We ran LDA on SnPb2Si in R3m, rhombohedral and found that its conventional cell volume (hexagonal axes) is 799.9 Å³, its number of atoms in the cell is 24 and its volume per atom is 33.33 Å³. We ran PBE on LiBaRh in P6_3/mmc, hexagonal and found that its conventional cell volume is 146.6 Å³ and its number of formula units Z is 2. When Pd3AuSn2 in P-3m1, trigonal is calculated with r2SCAN, the conventional cell volume is 104.0 Å³, the number of formula units Z is 1 and the volume per atom is 17.33 Å³. We ran HSE12 on CaLaSe2 in P4/mmm, tetragonal and found that its conventional cell volume is 109.0 Å³ and its number of formula units Z is 1. When ZnZr2NiIn in Cmmm, orthorhombic is calculated with PET-OMat-S (machine-learned potential), the conventional cell volume (Z = 4) is 368.6 Å³. When Co2PtAl3 in P4/mmm, tetragonal is calculated with mBEEF, the conventional cell volume (6 atoms) is 72.54 Å³. When GdIr2Ge2 in P4/nmm, tetragonal is calculated with r2SCAN, the conventional cell volume is 178.8 Å³ and the number of atoms in the cell is 10. When Ru3O8 in P21/c is calculated with r2SCAN, the conventional cell volume (Z = 2) is 255.4 Å³. When PbGe2SiO8 in P3, trigonal is calculated with PBE, the conventional cell volume (12 atoms) is 232.5 Å³. When Hf4Bi3Te in Pmmn, orthorhombic is calculated with r2SCAN+D4, the conventional cell volume is 421.9 Å³, the number of formula units Z is 2 and the volume per atom is 26.37 Å³. We ran PET-MAD-S 1.6 (machine-learned potential) on SnSiC2 in P3m1, trigonal and found that its conventional cell volume is 52.63 Å³, its number of formula units Z is 1 and its volume per atom is 13.16 Å³. When Mg2Hg in Pnma, orthorhombic is calculated with r2SCAN+rVV10, the conventional cell volume (12 atoms) is 246.4 Å³. We ran PET-OMat-S (machine-learned potential) on In3Al5N8 in Cm, monoclinic and found that its conventional cell volume (32 atoms) is 399.5 Å³. When W3Sn in P4/nmm, tetragonal is calculated with r2SCAN, the conventional cell volume is 147.2 Å³ and the number of atoms in the cell is 8. When MoSbF6 in P3, trigonal is calculated with PET-OMat-S (machine-learned potential) (remark: not the ground state), the conventional cell volume is 444.3 Å³ and the number of atoms in the cell is 24. When Hf3NbCN3 in Pmmm, orthorhombic is calculated with PBEsol, the conventional cell volume (8 atoms) is 91.10 Å³.